We ran DFT-PBEsol on MoSi2-type Au2Al and found that its volume of the unit cell is 96.85 Å³ and its number of atoms in the cell is 6. When CdMg2S3 (space group C2/m) is calculated with r²SCAN+rVV10, the volume of the unit cell is 440.2 Å³ and the number of formula units Z is 4. We ran AM05 on Na3AsS4 (space group Pmn21) and found that its volume of the unit cell is 448.6 Å³ and its number of formula units Z is 2. When K3RbCl4 (space group Pm-3m) is calculated with DFT-PBE, the unit cell volume (8 atoms) is 272.5 Å³. We ran SevenNet-0 (machine-learned potential) on Ti3HfMg2O10 (space group Cm) and found that its unit cell volume is 388.9 Å³ and its number of formula units Z is 2. When ReSSe (space group P-1) is calculated with PBE+D3(BJ), the conventional cell volume is 226.9 Å³, the number of formula units Z is 4 and the volume per atom is 18.91 Å³. We ran r²SCAN+rVV10 on GeS2 (space group P42/nmc) and found that its unit cell volume (6 atoms) is 133.0 Å³. When WTiSi (space group P4/nmm) is calculated with hybrid DFT (HSE06), the cell volume (Z = 2) is 92.75 Å³. When NiCo2Ti2Si4 (space group P-3m1) is calculated with DFT (r2SCAN), the unit-cell volume is 123.3 Å³, the number of atoms in the cell is 9 and the volume per atom is 13.70 Å³. When Al4ZnGa (space group P4/mmm) is calculated with HSE12+SOC, the unit cell volume (Z = 1) is 97.35 Å³. We ran CHGNet 0.3.0 (machine-learned potential) on HgZnCd2Mg2Te6 (space group C2) and found that its unit cell volume is 827.8 Å³ and its number of atoms in the cell is 24. We ran r²SCAN+rVV10 on ZrRhCoTe6 (space group P-3m1) and found that its unit cell volume (72 atoms) is 1842 Å³. When RhPt2Si (space group C2/m) is calculated with DFT (r2SCAN), the unit cell volume is 228.8 Å³ and the number of formula units Z is 4. When HfY3Tl3S8 (space group R-3m) is calculated with r²SCAN+rVV10, the unit cell volume (hexagonal axes) is 1196 Å³, the number of formula units Z is 3 and the volume per atom is 26.57 Å³. We ran SevenNet-0 (machine-learned potential) on ZnBaSbF (space group P4/nmm) and found that its cell volume V (Z = 2) is 196.2 Å³. We ran DFT (r2SCAN) on Cu6SnWS8 (space group P-4m2) and found that its unit cell volume (Z = 1) is 299.8 Å³ and its volume per atom is 18.74 Å³.